Q: What does r2SCAN+rVV10 with HSE06 band edges give for a nickel interstitial in CdI2-type nickel(IV) oxide?
A: The (4+/2+) defect level above the top of the valence band is 0.40 eV and the (4+/2+) defect level below the bottom of the conduction band is 2.09 eV.

Task: estimate the HSE06 result for silicon at the aluminum position in Ba3Al3As5 in R-3c (on the 36f position with (x, y, z) = (0.03, 0.48, 0.05)) (remark: further charges may be stable).
Answer: (1+/1-) defect level above the top of the valence band 1.44 eV and (1+/1-) defect level below the bottom of the conduction band 0.51 eV

Q: What does HSE06 give for sodium at the magnesium position in MgO (magnesia)?
A: The (0/1-) defect level above the top of the valence band is 0.28 eV and the (0/1-) defect level below the bottom of the conduction band is 6.26 eV.

Q: What does DD-RSH-CAM give for O vacancy in Ba2Sn3O8 in C2/m (site 8j at 0.09 0.22 0.89) (remark: further charges may be stable)?
A: The (2+/0) defect level above the top of the valence band is 3.64 eV and the (2+/0) defect level below the bottom of the conduction band is 1.88 eV.

Q: What does HSE06 give for a hydrogen interstitial defect paired with magnesium at the silicon position in low quartz (silicon dioxide) (remark: the host may rearrange around Mg_Si–H_i(+2); the host may rearrange around Mg_Si–H_i(+1))?
A: The (2+/1+) defect level above the top of the valence band is 0.40 eV and the (2+/1+) defect level below the bottom of the conduction band is 7.39 eV.

Q: What does HSE06 give for nitrogen at the tellurium position in ordered Cd0.5Zn0.5Te in R3m (on the 3a site, fractional coordinates 0, 0, 0.62)?
A: The (0/1-) defect level above the top of the valence band is 0.06 eV and the (0/1-) defect level below the bottom of the conduction band is 1.62 eV.

Q: What does r2SCAN give for boron at the silicon position in glassy O66.67Hf16.67Si16.67 (mean across sites) (remark: the same calculation in HSE06 failed its lab check; a learned potential made the glass)?
A: The (0/1-) defect level above the top of the valence band is 0.59 eV.

Q: What does r2SCAN+rVV10 with HSE06 band edges give for fluorine at the selenium position in stibnite-type BiSbSe3 (Wyckoff site 4c, atomic coordinates 0.37, 0.25, 0.56) (remark: further charges may be stable)?
A: The (1+/1-) defect level above the top of the valence band is 1.24 eV and the (1+/1-) defect level below the bottom of the conduction band is 0.09 eV.

Q: What does DD-RSH-CAM give for interstitial H in WMoS4 in Amm2?
A: The (1+/0) defect level above the top of the valence band is 0.87 eV, the (1+/0) defect level below the bottom of the conduction band is 0.71 eV, the (0/1-) defect level above the top of the valence band is 1.33 eV and the (0/1-) defect level below the bottom of the conduction band is 0.25 eV.

Q: What does DD-RSH-CAM give for Te vacancy in Ge3Te2Se in P-3m1 (remark: further charges may be stable)?
A: The (2+/0) defect level above the top of the valence band is 0.08 eV and the (2+/0) defect level below the bottom of the conduction band is 0.16 eV.

Task: estimate the r2SCAN+rVV10 with HSE06 band edges result for lanthanum at the strontium position in Sr2ZnBiP in P21/m (atomic position 2e: 0.23, 0.25, 0.97).
Answer: (1+/0) defect level above the top of the valence band 0.65 eV and (1+/0) defect level below the bottom of the conduction band 0.19 eV

Q: What does HSE06 give for Al on Hf's site in Hf2(CN2)N2 in P-3m1 (remark: further charges may be stable)?
A: The (1+/1-) defect level above the top of the valence band is 0.33 eV and the (1+/1-) defect level below the bottom of the conduction band is 3.21 eV.

Q: What does HSE06 give for magnesium at the hafnium position paired with magnesium at the hafnium position in baddeleyite-type hafnium dioxide (remark: the host may rearrange around Mg_Hf–Mg_Hf(+1); a lower state of Mg_Hf–Mg_Hf(+1) may be missing; the host may rearrange around Mg_Hf–Mg_Hf(0))?
A: The (1+/0) defect level above the top of the valence band is 0.53 eV and the (1+/0) defect level below the bottom of the conduction band is 5.16 eV.

Q: What does r2SCAN give for Mg on Al's site next to N on O's site in alpha-Al2O3 in R-3c (remark: Mg_Al–N_O(-2) is lower with its parts further apart)?
A: The (1-/2-) defect level above the top of the valence band is 3.25 eV.

Task: estimate the HSE06 result for nitrogen at the oxygen position in PbTiO3 (lead titanium oxide) in C2/c (on the 8f position with (x, y, z) = (0.1, 0.44, 0.92)).
Answer: (3+/2+) defect level above the top of the valence band 1.05 eV and (3+/2+) defect level below the bottom of the conduction band 2.80 eV

Task: estimate the r2SCAN with HSE06 band edges result for a vacancy on the yttrium sublattice in YCuSe2 in P2/m (on the 1a site, fractional coordinates 0, 0, 0).
Answer: (0/1-) defect level above the top of the valence band 0.03 eV, (0/1-) defect level below the bottom of the conduction band 1.58 eV, (1-/2-) defect level above the top of the valence band 0.23 eV, (1-/2-) defect level below the bottom of the conduction band 1.38 eV, (2-/3-) defect level above the top of the valence band 0.41 eV and (2-/3-) defect level below the bottom of the conduction band 1.20 eV

Task: estimate the HSE06 result for a vacancy on the zinc sublattice in Sr2ZnS3 in Pnma.
Answer: (2+/0) defect level above the top of the valence band 0.65 eV, (2+/0) defect level below the bottom of the conduction band 2.72 eV, (0/2-) defect level above the top of the valence band 1.26 eV and (0/2-) defect level below the bottom of the conduction band 2.12 eV

Task: estimate the DD-RSH-CAM result for a vacancy on the arsenic sublattice in AgAsTeO6 in P-31c (remark: further charges may be stable).
Answer: (0/1-) defect level above the top of the valence band 2.05 eV, (0/1-) defect level below the bottom of the conduction band 1.77 eV, (1-/2-) defect level above the top of the valence band 2.58 eV, (1-/2-) defect level below the bottom of the conduction band 1.24 eV, (2-/3-) defect level above the top of the valence band 3.56 eV and (2-/3-) defect level below the bottom of the conduction band 0.25 eV

Q: What does HSE06 give for nickel at the tellurium position in BaGeTeO6 in P-6c2 (remark: further charges may be stable)?
A: The (2-/3-) defect level above the top of the valence band is 4.49 eV and the (2-/3-) defect level below the bottom of the conduction band is 0.46 eV.

Q: What does HSE06 give for interstitial H in CuPt-ordered GaAlAs2 in R3m?
A: The (1+/1-) defect level above the top of the valence band is 0.87 eV and the (1+/1-) defect level below the bottom of the conduction band is 0.84 eV.

Task: estimate the HSE06 result for a vacancy on the tantalum sublattice in Ta2RuPtSn2 in I-42d.
Answer: (1-/2-) defect level above the top of the valence band 0.68 eV, (1-/2-) defect level below the bottom of the conduction band 0.77 eV, (2-/3-) defect level above the top of the valence band 0.80 eV and (2-/3-) defect level below the bottom of the conduction band 0.64 eV

Q: What does r2SCAN+rVV10 with HSE06 band edges give for lithium at the strontium position in SrThBr6 in Pmma (remark: further charges may be stable)?
A: The (0/1-) defect level above the top of the valence band is 1.19 eV and the (0/1-) defect level below the bottom of the conduction band is 2.62 eV.

Q: What does HSE06 give for a vacancy on the boron sublattice paired with magnesium at the boron position in h-boron nitride (remark: Mg_B–v_B(-1) has rearranged away from the named sites; Mg_B–v_B(-2) may not be converged; Mg_B–v_B can rearrange into a lower defect)?
A: The (1-/2-) defect level above the top of the valence band is 2.92 eV and the (1-/2-) defect level below the bottom of the conduction band is 2.63 eV.

Task: estimate the r2SCAN+rVV10 with HSE06 band edges result for lithium at the magnesium position in Rb2Mg5As4 in Cmcm (Wyckoff site 4c, atomic coordinates 0, 0.01, 0.25) (remark: further charges may be stable).
Answer: (0/1-) defect level above the top of the valence band 0.54 eV and (0/1-) defect level below the bottom of the conduction band 1.56 eV

Q: What does HSE06 give for silicon at the gallium position in CaLaGa3S7 in P21 (on the 2a site, fractional coordinates 0.45, 0.5, 0.9)?
A: The (1+/1-) defect level above the top of the valence band is 2.65 eV and the (1+/1-) defect level below the bottom of the conduction band is 0.68 eV.

Q: What does HSE06 give for a tantalum interstitial in CaTa2O(P4O13)(P2O7) in C2/m (remark: further charges may be stable)?
A: The (2+/1+) defect level above the top of the valence band is 4.38 eV and the (2+/1+) defect level below the bottom of the conduction band is 0.44 eV.

Q: What does HSE06 give for chlorine at the oxygen position in SrVO2(SeO3)F in Pbca (Wyckoff site 8c, atomic coordinates 0.13, 0.61, 0.39)?
A: The (1+/0) defect level above the top of the valence band is 3.18 eV, the (1+/0) defect level below the bottom of the conduction band is 1.31 eV and the (0/1-) defect level above the top of the valence band is 3.67 eV.

Q: What does r2SCAN with HSE06 band edges give for magnesium at the yttrium position in YBiO4 in P2/c (remark: further charges may be stable)?
A: The (3+/2+) defect level above the top of the valence band is 1.05 eV, the (3+/2+) defect level below the bottom of the conduction band is 1.11 eV, the (2+/1-) defect level above the top of the valence band is 1.11 eV and the (2+/1-) defect level below the bottom of the conduction band is 1.05 eV.

Task: estimate the DD-RSH-CAM result for chlorine at the oxygen position in tetragonal barium titanium oxide in P4mm (at (0.5, 0.5, 0.04) on the 1b Wyckoff position) (remark: further charges may be stable; By its imaginary polar vibration the perfect crystal would distort at 0 K, and these numbers are for the undistorted form).
Answer: (1+/0) defect level above the top of the valence band 3.21 eV and (1+/0) defect level below the bottom of the conduction band 1.13 eV

Task: estimate the r2SCAN result for a vacancy on the silicon sublattice paired with gallium at the silicon position in 4H-carborundum (remark: Ga_Si–v_Si(-1) can rearrange into a lower defect; Ga_Si–v_Si can rearrange into a lower defect).
Answer: (1-/2-) defect level above the top of the valence band 1.33 eV

Q: What does HSE06 give for chlorine at the oxygen position in C15H15NO8 in P-1 (2i Wyckoff site with reduced coordinates (0.24, 0.18, 0.46))?
A: The (1+/0) defect level above the top of the valence band is 0.47 eV, the (1+/0) defect level below the bottom of the conduction band is 2.80 eV, the (0/1-) defect level above the top of the valence band is 2.50 eV and the (0/1-) defect level below the bottom of the conduction band is 0.77 eV.

Q: What does r2SCAN with HSE06 band edges give for a hydrogen interstitial defect in AgCd2GaS4 in I-42m?
A: The (1+/1-) defect level above the top of the valence band is 1.93 eV and the (1+/1-) defect level below the bottom of the conduction band is 0.18 eV.